{"compound": "Y₄HfN₅", "space_group": "No. 79", "method": "r²SCAN", "hyperbolic bandwidth [eV]": 0.00, "absorptive part ε2 of the interband dielectric function averaged from 800 to 2500 nm": 3.0}
{"compound": "TiAlMoNi", "space_group": "Cmm2", "method": "AM05", "electronic density of states near the Fermi level (within about 0.4 eV) [states/eV per atom]": 0.864}
{"compound": "LiAgAl2S4", "space_group": "I-42m", "method": "GGA-PBEsol", "cell volume per atom [Å³ per atom]": 19.9}
{"compound": "Ca₂AuGa₃", "space_group": "No. 8", "method": "r²SCAN", "mean Bader basin volume V_Bader of Ca [Å3]": 14.0, "mean Bader basin volume V_Bader of Au [Å3]": 29.9, "mean Bader basin volume V_Bader of Ga [Å3]": 23.0}
{"compound": "Ge₂As₂Te₅", "space_group": "No. 164", "system": "In_Te (next to 3 As), on 1 of 20 sublattice sites", "method": "r²SCAN+rVV10", "calculated energy of the lowest unoccupied state relative to the highest occupied state [eV]": 0.000}
{"compound": "CuRhS2", "space_group": "P21/m", "method": "r²SCAN", "minimum Cu–S interatomic distance [Å]": 2.14, "minimum Rh–S interatomic distance [Å]": 2.35}
{"compound": "La2FeRu3", "space_group": "R-3m", "method": "r²SCAN", "plasma frequency [eV]": 3.83, "rms Fermi velocity ⟨v_F²⟩^(1/2) [×10⁵ m/s]": 3.40, "figure of merit ρ0λ [×10⁻¹⁶ Ω m²]": 12.7, "minimum plasma energy ħω_p [eV]": 3.06, "highest plasma frequency ωp in any direction [eV]": 4.16, "resistivity scaling figure of merit ρλ for the best axis [×10⁻¹⁶ Ω m²]": 11.1}
{"compound": "MgZnPdO₄", "space_group": "No. 74", "method": "r²SCAN + spin-orbit coupling", "energy separation of the spin-split valence bands [meV]": 0.00, "VB spin-splitting coefficient α [eV Å]": 0.00, "spin splitting ΔCB [meV]": 0.00, "k-linear conduction-band spin-splitting coefficient [eV Å]": 0.00}
{"compound": "RuB (ruthenium monoboride)", "space_group": "No. 109", "method": "r²SCAN", "unscreened Drude ħω_p [eV]": 4.73, "lowest principal unscreened plasma frequency [eV]": 3.74, "total solar absorptance of an opaque surface [%]": 48, "visible light transmittance of a 10 nm film [%]": 19, "hyperbolic bandwidth [eV]": 0.00, "absorptive part ε2 of the interband dielectric function averaged from 800 to 2500 nm": 11}
{"compound": "K₂Tl₂SnBr₆", "space_group": "No. 12", "method": "r²SCAN+rVV10", "Vzz(Sn) [×10²¹ V/m²]": 0.62, "ηQ(Sn)": 0.39}
{"compound": "Y₈GeSb₅", "space_group": "No. 82", "method": "r²SCAN+rVV10", "DOS at the Fermi level (SOC included) [per eV per atom]": 0.59}
{"compound": "IrF₃ (iridium(III) fluoride)", "space_group": "No. 167", "system": "Liᵢ, at the allowed chemical potentials that minimize its formation energy", "method": "r²SCAN with HSE06 band edges", "remark": "further charges may be stable", "midgap formation energy [eV]": 2.64}
{"compound": "VNi₇", "space_group": "No. 225", "method": "GGA-PBEsol", "magnetic moment per atom [μB per atom]": 0.18}
{"compound": "Sr₄Fe₄O₁₁", "space_group": "No. 65", "system": "at T = 600 K", "method": "r²SCAN+U", "cubic anharmonic force as a percentage of the harmonic force at classical thermal displacements": 23, "Γ_4ph as a percentage of Γ_total for heat-carrying phonons": 22, "100 × κC/(κP + κC)": 40}
{"compound": "Th2S3-type dititanium trioxide", "method": "r²SCAN+U", "maximum local moment m_max [μB]": 0.52, "magnetisation μ0M [T]": 0.00}
{"compound": "La2Y2Ag", "space_group": "I4/mmm", "method": "r²SCAN", "magnetic moment on the yttrium atom [μB]": 0.30}
{"compound": "SrCa2Sn3Te6", "space_group": "P-3m1", "system": "interstitial H", "method": "r²SCAN, against HSE06's band edges", "donor level below the CBM [eV]": 1.20, "defect acceptor level above the valence band edge [eV]": 0.36, "depth ΔE of the deepest defect level from the closer of Ec and Ev [eV]": 0.36, "formation energy of interstitial H⁺ with the Fermi level at the valence band maximum [eV]": 1.46}
{"compound": "BaPd₂In₂Ga", "space_group": "No. 123", "method": "r²SCAN", "Fermi-level density of states [per eV per atom]": 0.37}
{"compound": "In12Sn6Bi", "space_group": "R-3m", "method": "r²SCAN", "DOS at the Fermi level (SOC included) [per eV per atom]": 0.41}
{"compound": "PbSc₂Te₄", "space_group": "No. 63", "method": "r²SCAN+rVV10", "Vzz(Pb) [×10²¹ V/m²]": 40.0, "ηQ(Pb)": 0.01, "Vzz(Sc) [×10²¹ V/m²]": -1.58, "ηQ(Sc)": 0.16, "magnitude of CQ(Sc) [MHz]": 8.41, "highest nuclear quadrupole resonance frequency of scandium [MHz]": 1.80}
{"compound": "Ag2ZnGeTe4", "space_group": "I-4", "system": "temperature: 900, bands: hse06, carriers: holes, doping: 19", "method": "phonons at Γ and the response to a field (r²SCAN+rVV10)", "ε_static as supplied to AMSET": 13.7, "effective phonon energy for polar optical scattering [meV]": 19}
{"compound": "ZrCoCu", "space_group": "No. 63", "method": "r²SCAN", "ε1 at 633 nm": -1.3, "absorptive part ε2 of the complex permittivity for 633 nm light": 29}
{"compound": "Cd2HgZnSe4", "space_group": "P3m1", "method": "rMS-RPBEl", "ΔHf [eV per atom]": -0.45}
{"compound": "Ti₄Ta₂Nb₂Mo", "space_group": "No. 2", "method": "r²SCAN", "45 component of the elastic stiffness tensor in Voigt notation [GPa]": 2.5, "46 component of the elastic stiffness tensor in Voigt notation [GPa]": 8.8, "56 component of the elastic stiffness tensor in Voigt notation [GPa]": 8.6}